Simulation summary

Formula; Space group; Functional; Result
WMo5C6; P-6m2; OFR2; unit-cell volume (Z = 1) 124.1 Å³
La3Ta2N6; I4/mmm; PET-MAD-S 1.6 (machine-learned potential); "unit-cell volume 333.8 Å³; number of atoms in the cell 22"
Ba2Sc3Rh9; Immm; r²SCAN; "unit-cell volume 528.1 Å³; number of atoms in the cell 28"
CuIn3Sb2Te2; P-4m2; SOGGA; unit-cell volume (Z = 1) 253.7 Å³
zinc hexafluorostannate (ZnSnF6); R-3; r²SCAN; "unit-cell volume (hexagonal axes) 319.0 Å³; number of atoms in the cell 24"
chromium tetraphosphide (CrP4); C2/c; GGA-PBEsol; "unit-cell volume 289.4 Å³; number of formula units Z 4; volume per atom 14.47 Å³"
CoGa2; P4/mmm; r²SCAN; unit-cell volume (Z = 1) 43.83 Å³
K2ZrRuO6; Amm2; MACE-MPA-0 (machine-learned potential); unit-cell volume (Z = 2) 330.5 Å³
HfCrN; P4/nmm; SCAN; unit-cell volume (Z = 2) 69.60 Å³
B2 CoFe; Pm-3m; GGA-PBE; "unit-cell volume (Z = 1) 23.03 Å³; volume per atom 11.52 Å³"
FeBiCl; Pmn21; GGA-PBEsol; "unit-cell volume 128.3 Å³; number of formula units Z 2; volume per atom 21.39 Å³"
Ga4As3N; Pm-3m; r²SCAN; "unit-cell volume 134.9 Å³; number of atoms in the cell 8"
rubidium (Rb); Im-3m; vdW-DF-cx; "unit-cell volume 144.8 Å³; number of atoms in the cell 2; volume per atom 72.40 Å³"
Ti4Ni2P3; Amm2; r²SCAN+rVV10; unit-cell volume (Z = 2) 233.8 Å³
scheelite-type PWO; I4_1/a; PET-OMAD-S (machine-learned potential); unit-cell volume (24 atoms) 356.4 Å³
hafnium titanate (HfTiO4); P-4m2; SCAN; unit-cell volume (6 atoms) 61.96 Å³
AgSn2; I4/mcm; PET-MAD-S 1.6 (machine-learned potential); "unit-cell volume 281.4 Å³; number of formula units Z 4; volume per atom 23.45 Å³"
BaCa4Te5; C2/m; r²SCAN+rVV10; "unit-cell volume (20 atoms) 682.4 Å³; volume per atom 34.12 Å³"
MnCo3B4; Pm; GGA-PBEsol; unit-cell volume (8 atoms) 61.27 Å³
Sc3PO7; R3m; SevenNet-0 (machine-learned potential); unit-cell volume (hexagonal axes, Z = 3) 445.1 Å³
RbGaSn2F8; P-1; r²SCAN+rVV10; unit-cell volume (Z = 1) 190.7 Å³
α-chromium metal; -; ADP (force field); unit-cell volume (2 atoms) 23.89 Å³
C11b molybdenum disilicide; -; vdW-DF-C09; "unit-cell volume 81.01 Å³; number of formula units Z 2"
CuGaI4; I-4; r²SCAN+SOC; "unit-cell volume 454.8 Å³; number of formula units Z 2"